trigonal Mg6TeS5 (P31m); r2SCAN; volume of the unit cell (Z = 1): 289.5 Å³; volume per atom: 24.12 Å³
orthorhombic lead chromate (PbCrO4) (Cmmm); PBEsol; volume of the unit cell (12 atoms): 140.1 Å³
cubic Cr2Ru (Fd-3m); r2SCAN; volume of the unit cell (24 atoms): 288.3 Å³
tetragonal BaCuGaSn2 (I4mm); r2SCAN+SOC; volume of the unit cell (Z = 2): 247.4 Å³; volume per atom: 24.74 Å³
tetragonal UPd2Ge2 (I4/mmm); HSE06 (remark: not the ground state; doubtful); volume of the unit cell (Z = 2): 186.9 Å³
monoclinic Au2HgSiS2Se2 (C2); r2SCAN; volume of the unit cell (16 atoms): 413.4 Å³
K2CdSnBi2 (P3m1); PBEsol; volume of the unit cell: 236.6 Å³; number of atoms in the cell: 6; volume per atom: 39.44 Å³
hexagonal KZnAs (P6_3/mmc); r2SCAN; volume of the unit cell: 157.3 Å³; number of formula units Z: 2
Sc8SiTe4Se3 (R-3m); r2SCAN; volume of the unit cell (hexagonal axes, 48 atoms): 1099 Å³
tetragonal MnAu9Cu2 (P4/mmm); PET-OMat-S (machine-learned potential); volume of the unit cell: 201.0 Å³; number of formula units Z: 1
trigonal ScRh3Zn2 (P-3m1); r2SCAN; volume of the unit cell: 85.38 Å³; number of formula units Z: 1
monoclinic Y4Hf2As3P3 (Cm); BEEF-vdW; volume of the unit cell: 525.1 Å³; number of formula units Z: 2
rock-salt EuS (Fm-3m); r2SCAN; volume of the unit cell (8 atoms): 200.2 Å³
rhombohedral ZrTiV3Ir (R3m); optB88-vdW; volume of the unit cell (hexagonal axes): 284.9 Å³; number of atoms in the cell: 18; volume per atom: 15.83 Å³
RaSr2PdO5 (Immm); PBEsol; volume of the unit cell (18 atoms): 275.5 Å³
monoclinic Cd3S2Te (Cc); HSE06; volume of the unit cell (Z = 4): 683.1 Å³
monoclinic Sr4PdPt3As4 (C2); PBEsol; volume of the unit cell (24 atoms): 543.7 Å³
hexagonal CsIF2 (P6_3/mmc); PBEsol+D3(BJ); volume of the unit cell (8 atoms): 247.6 Å³
monoclinic Cu2HfS3 (P2_1/m); r2SCAN; volume of the unit cell (12 atoms): 228.5 Å³
triclinic Li4Ni3Sn5O16 (P1); HSE06; volume of the unit cell: 303.2 Å³; number of atoms in the cell: 28
La6Si2SbTe3 (C2/m); r2SCAN+rVV10; volume of the unit cell: 793.9 Å³; number of formula units Z: 2
rhombohedral cesium hexafluoroaurate (CsAuF6) (R-3m); PBEsol; volume of the unit cell (hexagonal axes, Z = 3): 450.3 Å³; volume per atom: 18.76 Å³
In2SbBi (P-4m2); LDA; volume of the unit cell (Z = 1): 138.7 Å³; volume per atom: 34.68 Å³
orthorhombic Ni6Al5Ga (Cmmm); HSE06; volume of the unit cell: 282.8 Å³; number of formula units Z: 2
triclinic C4H5BrIN3 (P-1); PET-MAD-S 1.6+D3(BJ) (machine-learned potential); volume of the unit cell: 386.2 Å³; number of atoms in the cell: 28
monoclinic Y5Sc3O4 (C2); PBEsol; volume of the unit cell (24 atoms): 428.8 Å³
hexagonal Sc4InN3 (P6_3/mmc); PBEsol; volume of the unit cell: 222.1 Å³; number of formula units Z: 2; volume per atom: 13.88 Å³
orthorhombic La3NiGa (Pmc2_1); r2SCAN; volume of the unit cell: 271.2 Å³; number of atoms in the cell: 10
fluorite-type tin dioxide; MACE-MPA-0 (machine-learned potential); volume of the unit cell (Z = 4): 132.4 Å³; volume per atom: 11.03 Å³
tetragonal ScTiHf2Pd12 (I4/mmm); PBEsol; volume of the unit cell (Z = 2): 484.0 Å³
B2 MgY; r2SCAN; volume of the unit cell: 55.38 Å³; number of formula units Z: 1
spinel ZnSc2S4; B3LYP; volume of the unit cell: 1201 Å³; number of formula units Z: 8